Q: What does DFT (r2SCAN) give for ScZr7Co16In8 (space group I4mm)?
A: The ΔHf is -0.24 eV/atom.

Q: What does DFT (PBEsol) give for Sm3TaO7 (space group Ama2)?
A: The largest e33 over all crystal orientations is 4.13 C/m2, the d33,max is 39.0 pC/N, the largest g33 over all crystal orientations is 84.5 mV m/N, the max. piezoelectric shear coefficient d_shear is 36.6 pC/N, the dh is 26.3 pC/N and the max. k_t² is 28.9 %.

Task: estimate the G0W0 with spin-orbit coupling result for monoclinic thallium(III) chloride (space group C2/m).
Answer: computed Eg 4.01 eV

Q: What does r²SCAN+U give for monoclinic CeMgF6 (space group P21/c)?
A: The theoretical density is 3.53 g cm⁻³ and the formation energy with respect to competing phases is 39 meV/atom.

Task: estimate the linear response in PBEsol result for Cs3Ga8Sn (space group I-4m2).
Answer: λ 0.86

Q: What does HSE06@PBE give for zinc-blende ZnSe (-2% uniaxial strain along [111])?
A: The computed Eg is 2.32 eV.
In experiments on unstrained ZnSe (F-43m), the band gap is 2.7 eV (bulk).

Task: estimate the DFT (r2SCAN) result for cubic KPb2 (space group Fd-3m).
Answer: theoretical density 7.11 g cm⁻³, formation energy with respect to competing phases 30 meV/atom, E_coh per atom 2.42 eV/atom and density of states at the Fermi level 0.48 per eV per atom

Task: estimate the r²SCAN+rVV10 result for Na2LaPdBi4 (space group P4/nmm).
Answer: magnetic moment per atom 0.00 μB per atom

Q: What does PBEsol+DMFT at 600 K give for monoclinic Mg5Co2O7 (space group C2/m) (double counting: following, kelvin: 600)?
A: The relative DMFT spectral weight of the magnetic ions at the poorer gap edge (taken as 0 for no gap or a gap set by a wide band) is 88 % and the average long-lived magnetic moment of the Co atoms from DMFT is 2.9 Bohr magnetons.

Q: What does PBE bands corrected to HSE06 with PBE electron-phonon scattering, in energy-diffusion and device equations give for C (diamond structure, thickness d = 10 µm, dopant density N = 1 × 10¹⁶ cm⁻³)?
A: The breakdown voltage VB is 1380 V.

Task: estimate the PET-OMat, quasi-harmonic to first order (on a structure that the potential relaxed and DFT didn't) result for monoclinic MnSnO4 (space group P2/c).
Answer: average linear thermal expansion coefficient at room temperature (machine-learning potential) 6.9 10⁻⁶/K, mean linear thermal expansion coefficient from 300 to 1000 K predicted by a machine-learning potential 8.8 10⁻⁶/K and thermodynamic Grüneisen parameter at room temperature computed with a machine-learned interatomic potential 1.21

Q: What does DFT (PBE) give for monoclinic Re3S2I2Br3 (space group C2/m)?
A: The mean atomic volume is 45.5 Å³/atom.

Q: What does r²SCAN+rVV10, from the optical spectrum give for rhombohedral Y5IrTe4 (space group R-3m)?
A: The intraband plasma energy ħω_p is 2.92 eV.

Task: estimate the r²SCAN+D4 result for hexagonal bismuth tellurochloride (space group P63mc).
Answer: theoretical density 6.15 g cm⁻³ and formation energy with respect to competing phases -32 meV/atom

Q: What does vdW-DF give for a neutral native Be interstitial in trigonal Be2YTaSi2 (space group P-3m1) (24-atom cell, from the pure elements) (remark: doubtful: it includes the strain energy of another functional's geometry)?
A: The defect formation enthalpy ΔHf is 2.76 eV.

Q: What does DFT (r2SCAN) give for tetragonal Li2CaMg2Cd5 (space group P4/mmm)?
A: The magnetic moment per atom is 0.00 μB per atom.

Task: estimate the r²SCAN+U result for rhombohedral Cs2Al2U3O13 (space group R-3m).
Answer: ΔHf -3.06 eV/atom

Task: estimate the PBE, for the best-conducting or the mean polarisation result for rhombohedral Li2Pd2Sn (space group R-3m) (wavelength: 633, thickness: 10).
Answer: lowest plasmon energy (best-conducting or mean polarization) 12.06 eV

Q: What does PET-OMat-S (machine-learned potential) give for a neutral As-on-N antisite in B2NAs (space group P-4m2) (32-atom cell, from the pure elements)?
A: The defect formation enthalpy ΔHf is 0.14 eV.

Task: estimate the VASP (PBEsol) result for Ge, doped with 10^20.1 cm⁻³ Ga, grown at 800 °C.
Answer: decimal logarithm of the hole number density per cubic centimetre 20.10, acceptor level measured from the valence-band edge 0.00790 eV and μ − μ_sat -0.608 eV

Q: What does DFT (r2SCAN) give for hexagonal GaAl2BC3 (space group P63cm)?
A: The theoretical density is 3.48 g cm⁻³ and the formation energy with respect to competing phases is 116 meV/atom.

Task: estimate the rev-vdW-DF2 result for monoclinic Ge2TeS (space group Cm).
Answer: magnetic moment per atom 0.00 μB per atom

Q: What does DFT (PBEsol) give for 3C-silicon carbide (space group F-43m) (+2% uniaxial strain along [110])?
A: The static dielectric constant is 10.5.
In the lab, unstrained SiC (3C, F-43m) shows a static permittivity of 9.7 (298 K).

Task: estimate the r²SCAN+rVV10 result for tetragonal LiCoSeCl (space group P4/nmm).
Answer: E(lowest non-FM order) − E(FM) -27 meV per magnetic atom